Computed values

compound  space group  method  remark  result
Hf2NbPd9  P4/mmm  DFT (r2SCAN)  -  net magnetic moment 1.24 μB/formula unit
Ir2CoAl3  P4/mmm  HISS  other calculations of this phase find no net moment  total magnetic moment 0.89 μB per formula unit
Cu3In2Sn  P6/mmm  DFT (r2SCAN)  -  net magnetic moment per formula unit 0.00 μB
Sr2RuSnO6  C2/m  DFT (PBEsol)  another spin order may be lower  net moment 2.0 μB/formula unit
SrPbGaTaO6  R3  DFT (r2SCAN)  -  net moment 0.00 μB/formula unit
H4MnO2Br2  C2/m  hybrid DFT (HSE06)  other calculations of this phase find no net moment  total spin moment per formula unit 5.00 μB
AgBi2Te4  P-3m1  r²SCAN+rVV10  -  total spin moment 0.00 μB/formula unit
Fr2MnTeO6  P-3m1  r²SCAN+U  -  net magnetic moment 0.00 μB per formula unit